First-principles data

At the DFT-r2SCAN level, Zn2PtBa2 [C2/m] shows a hull distance of 32 meV atom⁻¹, a cohesion energy of 3.05 eV/atom, a DOS at EF of 0.56 per eV per atom, a bare Sommerfeld coefficient of 6.55 mJ/(mol K²), a density ρ of 6.68 g/cm³ and an E_form (SOC) of -0.496 eV/atom.

According to DFT-r2SCAN, Pt3Ni [I4/mmm] has a hull distance of 40 meV atom⁻¹, a cohesion energy of 5.49 eV/atom, a DOS at EF of 1.24 per eV per atom, a bare Sommerfeld coefficient of 11.68 mJ/(mol K²), a density ρ of 18.67 g/cm³ and an E_form (SOC) of -0.056 eV/atom.

According to DFT-r2SCAN, Ga3CoHf4 [Pmm2] has a hull distance of 71 meV atom⁻¹, a cohesion energy of 5.32 eV/atom, a DOS at EF of 0.53 per eV per atom, a bare Sommerfeld coefficient of 10.00 mJ/(mol K²), a density ρ of 11.38 g/cm³ and an E_form (SOC) of -0.488 eV/atom.

According to DFT-r2SCAN, Cu4KSb2 [R-3m] has a hull distance of 6 meV atom⁻¹, a cohesion energy of 3.24 eV/atom, a DOS at EF of 0.24 per eV per atom, a bare Sommerfeld coefficient of 3.99 mJ/(mol K²), a density ρ of 6.17 g/cm³ and an E_form (SOC) of -0.166 eV/atom.

At the DFT-r2SCAN level, Ga4NiCoSc2 [Amm2] shows a hull distance of 11 meV atom⁻¹, a cohesion energy of 4.19 eV/atom, a DOS at EF of 0.59 per eV per atom, a bare Sommerfeld coefficient of 11.12 mJ/(mol K²) and a density ρ of 6.61 g/cm³.

At the DFT-r2SCAN level, Au6CuPd12 [R-3] shows a hull distance of 15 meV atom⁻¹, a cohesion energy of 3.94 eV/atom, a DOS at EF of 0.79 per eV per atom, a bare Sommerfeld coefficient of 35.1 mJ/(mol K²), a density ρ of 14.15 g/cm³ and an E_form (SOC) of -0.076 eV/atom.

According to DFT-r2SCAN, GaCoZr [P-62m] has a hull distance of 5 meV atom⁻¹, a cohesion energy of 4.94 eV/atom, a DOS at EF of 0.60 per eV per atom, a bare Sommerfeld coefficient of 4.23 mJ/(mol K²) and a density ρ of 7.86 g/cm³.

According to DFT-r2SCAN, V2Ni3 [Cmcm] has a hull distance of 27 meV atom⁻¹, a cohesion energy of 4.85 eV/atom, a DOS at EF of 0.70 per eV per atom, a bare Sommerfeld coefficient of 8.30 mJ/(mol K²) and a density ρ of 8.03 g/cm³.

At the DFT-r2SCAN level, ZrInMnSe3 [Cmcm] shows a hull distance of 77 meV atom⁻¹, a cohesion energy of 4.18 eV/atom, a DOS at EF of 0.33 per eV per atom, a bare Sommerfeld coefficient of 4.68 mJ/(mol K²) and a density ρ of 5.68 g/cm³.

At the DFT-r2SCAN level, RhAl4Ge [I41/amd] shows a hull distance of 5 meV atom⁻¹, a cohesion energy of 4.41 eV/atom, a DOS at EF of 0.27 per eV per atom, a bare Sommerfeld coefficient of 3.84 mJ/(mol K²) and a density ρ of 4.49 g/cm³.

At the r2SCAN+rVV10 level, NiMn2Te3 [P21/m] shows a hull distance of 38 meV atom⁻¹, a cohesion energy of 3.63 eV/atom, a DOS at EF of 0.39 per eV per atom, a bare Sommerfeld coefficient of 5.46 mJ/(mol K²), a density ρ of 6.21 g/cm³ and an E_form (SOC) of -0.405 eV/atom.

At the DFT-r2SCAN level, Zn4Au2AgCa [R-3m] shows a hull distance of 115 meV atom⁻¹, a cohesion energy of 2.48 eV/atom, a DOS at EF of 0.30 per eV per atom, a bare Sommerfeld coefficient of 5.76 mJ/(mol K²), a density ρ of 9.12 g/cm³ and an E_form (SOC) of -0.278 eV/atom.

According to DFT-r2SCAN, Fe3S8 [R-3] has a hull distance of 77 meV atom⁻¹, a cohesion energy of 3.77 eV/atom, a DOS at EF of 0.12 per eV per atom, a bare Sommerfeld coefficient of 3.0 mJ/(mol K²) and a density ρ of 4.26 g/cm³.

According to DFT-r2SCAN, AlZn2Sc3 [Cmmm] has a hull distance of 0.0 meV atom⁻¹, a cohesion energy of 3.54 eV/atom, a DOS at EF of 0.79 per eV per atom, a bare Sommerfeld coefficient of 11.22 mJ/(mol K²) and a density ρ of 4.32 g/cm³.

At the DFT-r2SCAN level, Sn2Co2Hf7 [Imm2] shows a hull distance of 111 meV atom⁻¹, a cohesion energy of 5.78 eV/atom, a DOS at EF of 0.80 per eV per atom, a bare Sommerfeld coefficient of 20.7 mJ/(mol K²), a density ρ of 11.9 g/cm³ and an E_form (SOC) of -0.283 eV/atom.

According to DFT-r2SCAN, Au5Pd6Ge [Immm] has a hull distance of 0.0 meV atom⁻¹, a cohesion energy of 4.02 eV/atom, a DOS at EF of 0.25 per eV per atom, a bare Sommerfeld coefficient of 7.2 mJ/(mol K²), a density ρ of 14.63 g/cm³ and an E_form (SOC) of -0.220 eV/atom.

At the r2SCAN+rVV10 level, La5CSe4 [I4] shows a hull distance of 21 meV atom⁻¹, a cohesion energy of 5.83 eV/atom, a DOS at EF of 0.47 per eV per atom, a bare Sommerfeld coefficient of 11.1 mJ/(mol K²) and a density ρ of 6.33 g/cm³.

At the DFT-r2SCAN level, Al2InPt9 [P4/mmm] shows a hull distance of 13 meV atom⁻¹, a cohesion energy of 5.68 eV/atom, a DOS at EF of 0.68 per eV per atom, a bare Sommerfeld coefficient of 19.2 mJ/(mol K²), a density ρ of 17.51 g/cm³ and an E_form (SOC) of -0.598 eV/atom.

According to DFT-r2SCAN, Au3Cs4As [Pmm2] has a hull distance of 58 meV atom⁻¹, a cohesion energy of 2.42 eV/atom, a DOS at EF of 0.11 per eV per atom, a bare Sommerfeld coefficient of 2.00 mJ/(mol K²), a density ρ of 6.14 g/cm³ and an E_form (SOC) of -0.415 eV/atom.

At the DFT-r2SCAN level, PtCa2Si [Amm2] shows a hull distance of 52 meV atom⁻¹, a cohesion energy of 4.48 eV/atom, a DOS at EF of 0.54 per eV per atom, a bare Sommerfeld coefficient of 5.08 mJ/(mol K²), a density ρ of 5.13 g/cm³ and an E_form (SOC) of -0.838 eV/atom.

According to DFT-r2SCAN, Be2Rh2Li [P4/mbm] has a hull distance of 0.0 meV atom⁻¹, a cohesion energy of 4.53 eV/atom, a DOS at EF of 0.30 per eV per atom, a bare Sommerfeld coefficient of 3.50 mJ/(mol K²) and a density ρ of 7.12 g/cm³.

According to DFT-r2SCAN, AgNi3Ca2As4 [P-4m2] has a hull distance of 55 meV atom⁻¹, a cohesion energy of 3.89 eV/atom, a DOS at EF of 0.33 per eV per atom, a bare Sommerfeld coefficient of 7.8 mJ/(mol K²) and a density ρ of 6.37 g/cm³.

According to r2SCAN+rVV10, RhNiSe4 [P2/m] has a hull distance of 26 meV atom⁻¹, a cohesion energy of 4.00 eV/atom, a DOS at EF of 0.31 per eV per atom, a bare Sommerfeld coefficient of 4.44 mJ/(mol K²) and a density ρ of 7.06 g/cm³.

At the DFT-r2SCAN level, SnInPtCa [Amm2] shows a hull distance of 0.0 meV atom⁻¹, a cohesion energy of 4.17 eV/atom, a DOS at EF of 0.30 per eV per atom, a bare Sommerfeld coefficient of 2.80 mJ/(mol K²), a density ρ of 8.59 g/cm³ and an E_form (SOC) of -0.801 eV/atom.

According to DFT-r2SCAN, Ga3AgSc2 [Fmmm] has a hull distance of 12 meV atom⁻¹, a cohesion energy of 3.79 eV/atom, a DOS at EF of 0.55 per eV per atom, a bare Sommerfeld coefficient of 7.80 mJ/(mol K²) and a density ρ of 6.23 g/cm³.

According to DFT-r2SCAN, Sn2AlAu8 [C2/m] has a hull distance of 63 meV atom⁻¹, a cohesion energy of 3.49 eV/atom, a DOS at EF of 0.35 per eV per atom, a bare Sommerfeld coefficient of 9.2 mJ/(mol K²), a density ρ of 14.08 g/cm³ and an E_form (SOC) of -0.083 eV/atom.

At the DFT-r2SCAN level, Zn2Au2Ba [I4/mmm] shows a hull distance of 13 meV atom⁻¹, a cohesion energy of 2.91 eV/atom, a DOS at EF of 0.41 per eV per atom, a bare Sommerfeld coefficient of 4.85 mJ/(mol K²), a density ρ of 9.62 g/cm³ and an E_form (SOC) of -0.552 eV/atom.

At the DFT-r2SCAN level, La2NiGa3 [Fmmm] shows a hull distance of 76 meV atom⁻¹, a cohesion energy of 4.15 eV/atom, a DOS at EF of 0.97 per eV per atom, a bare Sommerfeld coefficient of 13.68 mJ/(mol K²) and a density ρ of 6.60 g/cm³.

At the DFT-r2SCAN level, Mn3Ta2Hf [P4/mmm] shows a hull distance of 65 meV atom⁻¹, a cohesion energy of 5.40 eV/atom, a DOS at EF of 0.54 per eV per atom, a bare Sommerfeld coefficient of 7.56 mJ/(mol K²), a density ρ of 13.41 g/cm³ and an E_form (SOC) of -0.090 eV/atom.

At the r2SCAN+U level, V3ZnTl2F12 [C2/m] shows a hull distance of 11 meV atom⁻¹, a DOS at EF of 0.14 per eV per atom, a bare Sommerfeld coefficient of 5.8 mJ/(mol K²), a density ρ of 4.99 g/cm³ and an E_form (SOC) of -2.789 eV/atom.

At the DFT-r2SCAN level, Ta3W2Mo4 [P-3m1] shows a hull distance of 33 meV atom⁻¹, a cohesion energy of 7.06 eV/atom, a DOS at EF of 0.40 per eV per atom, a bare Sommerfeld coefficient of 8.46 mJ/(mol K²), a density ρ of 14.63 g/cm³ and an E_form (SOC) of -0.138 eV/atom.

At the DFT-r2SCAN level, Ga4Cu2NiSr [R-3m] shows a hull distance of 91 meV atom⁻¹, a cohesion energy of 3.50 eV/atom, a DOS at EF of 0.33 per eV per atom, a bare Sommerfeld coefficient of 6.32 mJ/(mol K²) and a density ρ of 6.68 g/cm³.